First-principles data

| formula | space group | system | method | V/N [Å3/atom] |
|---|---|---|---|---|
| ordered Zr0.75Ti0.25O2 | C222, orthorhombic | biaxially strained by -1.5% in the (100) plane | rigid-ion Morse (force field) | 13.4 |
| Cu4Pr2As5 | I4/mmm, tetragonal | - | r²SCAN | 18.9 |